First-principles data

| Formula | Space group | Method | Remark | Result |
|---|---|---|---|---|
| LaYMn2CSi2 | Cm, No. 8 | PBEsol | - | volume of the conventional unit cell (14 atoms) 228.8 Å³; volume per atom 16.34 Å³ |
| La2MnTcO6 | R-3, No. 148 | r2SCAN+U | - | volume of the conventional unit cell (hexagonal axes, Z = 3) 388.2 Å³ |
| TaFe | Pm-3m, No. 221 | PBEsol | - | volume of the conventional unit cell 27.74 Å³; number of atoms in the cell 2 |
| cubic GeTe | Fm-3m, No. 225 | MACE-MPA-0 (machine-learned potential) | - | volume of the conventional unit cell (8 atoms) 216.9 Å³; volume per atom 27.12 Å³ |
| Sc2PdZn | P4/mmm | HSE06 | - | volume of the conventional unit cell (4 atoms) 73.71 Å³; volume per atom 18.43 Å³ |
| Mg2SbN3 | C2/c, No. 15 | SG4 | - | volume of the conventional unit cell (24 atoms) 303.6 Å³ |
| Co2RhIr2 | Cmmm, No. 65 | r²SCAN | - | volume of the conventional unit cell 129.2 Å³; number of formula units Z 2; volume per atom 12.92 Å³ |
| Sr2NiReO6 | Fm-3m, No. 225 | SevenNet-l3i5 (machine-learned potential) | - | volume of the conventional unit cell 504.8 Å³; number of formula units Z 4 |
| FeCrVO7 | R3, No. 146 | r2SCAN+U | - | volume of the conventional unit cell (hexagonal axes, Z = 3) 488.7 Å³; volume per atom 16.29 Å³ |
| MnNi3Ge2 | P6_3/mmc, No. 194 | r²SCAN | - | volume of the conventional unit cell 148.7 Å³; number of atoms in the cell 12 |
| Cd4SnSiO8 | C2/m, No. 12 | PBEsol | - | volume of the conventional unit cell 363.2 Å³; number of formula units Z 2; volume per atom 12.97 Å³ |
| SnPt3Se8 | C2/m, No. 12 | rev-vdW-DF2 | doubtful: it relaxed to a cell whose proportions differ from the given one's by over 8% | volume of the conventional unit cell (Z = 2) 526.8 Å³; volume per atom 21.95 Å³ |
| Cs8S2TeSe | C2/m, No. 12 | mBEEF | - | volume of the conventional unit cell 1235 Å³; number of formula units Z 2; volume per atom 51.44 Å³ |
| rock salt ZrC | - | PET-OMat-S (machine-learned potential) | - | volume of the conventional unit cell (Z = 4) 104.5 Å³; volume per atom 13.06 Å³ |
| Cu2SnBr6 | R-3, No. 148 | HSE06 | - | volume of the conventional unit cell (hexagonal axes) 850.8 Å³; number of formula units Z 3 |
| TaNb7O12 | R3 | HSE06 | - | volume of the conventional unit cell (hexagonal axes) 809.8 Å³; number of formula units Z 3 |
| Hg2Zn3Se2Te3 | R3m, No. 160 | PBEsol+U | - | volume of the conventional unit cell (hexagonal axes) 840.7 Å³; number of formula units Z 3 |
| Mn2OsSi | Pmmm | PET-OMat-S (machine-learned potential) | - | volume of the conventional unit cell (4 atoms) 49.38 Å³ |
| Heusler ThAu2In | - | r²SCAN | - | volume of the conventional unit cell (Z = 4) 364.8 Å³; volume per atom 22.80 Å³ |
| 4H-C | - | GFN1-xTB (tight binding) | - | volume of the conventional unit cell (8 atoms) 44.58 Å³ |
| Li2BaF4 | P4/nbm, No. 125 | r²SCAN | - | volume of the conventional unit cell 204.7 Å³; number of formula units Z 2 |
| Mg2HfZrN4 | P2/m, No. 10 | r²SCAN | - | volume of the conventional unit cell 90.25 Å³; number of formula units Z 1; volume per atom 11.28 Å³ |
| Sr2CdCu | R3m, No. 160 | vdW-DF3-opt1 | - | volume of the conventional unit cell (hexagonal axes, 12 atoms) 404.7 Å³; volume per atom 33.72 Å³ |
| RbLi6VO6 | R-3m, No. 166 | PBE+U | - | volume of the conventional unit cell (hexagonal axes) 416.2 Å³; number of formula units Z 3 |